Simulation summary

Formula	Space group	Case	Theory	Result
CsVHP₃O₁₀	C2/c, #15	-	r²SCAN+U	elastic constant C44 57.8 GPa; elastic constant C55 44.9 GPa; elastic constant C66 41.5 GPa; elastic constant C15 21.1 GPa; elastic constant C25 -2.9 GPa; elastic constant C35 10.7 GPa
lithium vanadium nitride Li₅V₂N₅	C2/m, #12	-	HSE06	theoretical VBM–CBM gap 2.3 eV
Zr3Al2O	P4132	(310) surface	r2SCAN	work function Φ 3.7 eV
Li2Cd2BrCl5	P1	-	r²SCAN+rVV10	cell volume per atom 22 A^3/atom